Within PBEsol, Fe (R-3m, no. 166) is found to have a conventional cell volume (hexagonal axes) of 88.43 Å³ and a number of atoms in the cell of 9.
RuNiCo (P3m1, no. 156) was studied in MACE-MPA-0 (machine-learned potential), where its unit-cell volume equals 36.58 Å³ and its number of atoms in the cell equals 3.